Crystal, Space group, Functional, Result
LaAsSe, Pnma, r2SCAN+rVV10, total spin moment 0.00 μB/formula unit
Cu5AgBe4, P4mm, r2SCAN, magnetic moment 0.00 μB/formula unit
4H-lead iodide, -, r2SCAN+rVV10, magnetic moment per formula unit 0.00 μB
CsAg, Fm-3m, r2SCAN+rVV10, total spin moment per formula unit 0.00 μB